When C9H7NS (P2_12_12_1) is calculated with r2SCAN+rVV10, the electrons per atom (filled shells, S 3p) is 3.7 and the band centre from the valence band top (filled shells, S 3p) is -3.18 eV. We ran r²SCAN on FeNiAs (P4/nmm) and found that its electrons per atom (filled shells, As 4p) is 3.8 and its band centre from the Fermi level (filled shells, As 4p) is -4.66 eV.